Simulation summary

Q: What does AMSET without the carriers' screening of phonons (r2SCAN's bands fitted to HSE06's, with spin-orbit coupling) give for Zn2HgSe3 (Cc)?
A: The hole mobility at 300 K (AMSET) is 28 cm2/V·s, the AMSET-calculated p-type power factor maximized over carrier concentration at 300 K is 5.6 μW/(cm K²), the p-type Seebeck coefficient S (10¹⁹ cm⁻³, 300 K, AMSET) is 295 μV K⁻¹, the maximum p-type thermoelectric figure of merit at 300 K (assumed κ_L) is 0.14, the μ_h (AMSET, 300 K, second-best axis) is 25 cm2/V·s and the Fröhlich scattering rate for holes in the pristine material at 300 K is 93.0 per ps.